* Fe7CoCaSr7O24 [R3m]: r2SCAN+U field gradient Vzz (Ca) -0.09 ×10²¹ V/m², field gradient's asymmetry (Ca) 0.00, quadrupole coupling size (Ca) 0.085 MHz, highest NQR line (Ca) 0.018 MHz, field gradient Vzz (Co) 11.0 ×10²¹ V/m², field gradient's asymmetry (Co) 0.00